First-principles data

MgHfZn2 (No. 156) | r2SCAN | volume of the conventional unit cell (Z = 3) 206.0 Å³
B2 MgTl | PBEsol | unit cell volume (2 atoms) 46.87 Å³